First-principles data

* Te4O9 (R-3), neutral Te vacancy, site 18f at 0.02 0.28 0.58, Te-rich: r²SCAN+rVV10 change of net moment 0.0 μB